Computed values

Ni₅Co₈ (space group R-3m), double counting: fixed, bands: pbesol, kelvin: 600 | PBEsol+DMFT at 600 K with a fixed double counting | proportion of states on the magnetic ions at the poorer edge of the DMFT band gap, defined as 0 if the gap is absent or set by a broad band: 0.00 % | site-averaged persistent magnetic moment μ_Co in DMFT: 1.31 Bohr magnetons
Rh₄NiV₅ (space group Pmmm) | DFT-r2SCAN | maximum spin moment within an atomic sphere: 1.10 Bohr magnetons
ZnGd₃O (space group Pm-3m), (1 1 0) face, terminated by half a plane of Gd, with GdZnO beneath | DFT-r2SCAN | mean of the two principal surface stresses (tension positive): 2.1 N/m
MoTaSnS₆ (space group P3m1) | rev-vdW-DF2 | formation energy from the elements: -0.75 eV/atom
RbP5 (space group Pmc21) | r2SCAN+rVV10 | shortest P–P distance: 2.14 Å | first-neighbor distance r(Rb–P): 3.30 Å
Ga3AlP2As2 (space group Pmm2), at 0.5 GPa | DFT-PBEsol (remark: doubtful) | εs: 13.1
C₁₀H₁₀FeN₄O₁₀ (space group P-1), at p = 3 GPa | LDA+U | magnetization M: 0.11 μB per atom
B3NP2 (space group Imm2), +3% uniaxial strain along [010], other dimensions held | DFT-PBEsol | strain energy: 12.84 meV per atom | stress along the uniaxial loading direction (positive for tension): 14.09 GPa
RuNbTa₂ (space group P4/mmm), (100)-plane biaxial strain: -2.25% | PET-OMAD-S (machine-learned potential) | minimum optical phonon frequency ω_min at the Γ point (imaginary modes negative): 117.7 cm⁻¹
TaPd (space group P4/nmm) | BLYP | atomic volume: 17.4 Å³/atom
Mn(BF4)F (space group C2/c) | r2SCAN+U (remark: without LO-TO splitting) | highest phonon wavenumber at q = 0 (without LO–TO splitting): 1089 cm⁻¹
Zn₂RuTi₃ (space group P4/mmm), uniaxially strained by +3% along [001] | DFT-PBEsol | atomic volume: 14.8 Å³/atom